First-principles data

r²SCAN+rVV10 run on Y6NiSb2 (yttrium nickel antimonide) (P-62m) finished: magnetic moment = 0.5 μB per atom
r2SCAN run on Hf2MoAl3 intermetallic (R-3m) finished: magnetic moment = 0.0 μB per atom
r2SCAN run on tetragonal CePdAl3 finished: magnetic moment = 0.0 μB per atom
r2SCAN run on PdPtBe4B4 (palladium platinum beryllium boride) (Pmmm) finished: magnetic moment = 0.0 μB per atom
r2SCAN run on ZrBe2 intermetallic (P6_3/mmc) finished: magnetic moment = 0.0 μB per atom
r²SCAN+U run on Fr2KVF6 (francium potassium vanadium fluoride) (R-3m) finished: magnetic moment = 0.2 μB per atom
r2SCAN run on InCr4S8 (indium chromium sulfide) (F-43m) finished: magnetic moment = 0.8 μB per atom
PBEsol run on Ca2VO4 (I-42d), spins alternating (001) planes finished: magnetic moment = 0.0 μB per atom
r²SCAN+rVV10 run on NiPd2 (P-3m1) finished: magnetic moment = 0.0 μB per atom
r2SCAN run on La3Mg3Ru2 intermetallic (C2/m) finished: magnetic moment = 0.0 μB per atom
PBEsol run on Zr2Mo2CrC5 (zirconium molybdenum chromium carbide) (R3m), under uniaxial strain of -1% in the [0001] direction finished: magnetic moment = 0.2 μB per atom
r2SCAN run on CaNi3 (R-3m) finished: magnetic moment = 0.3 μB per atom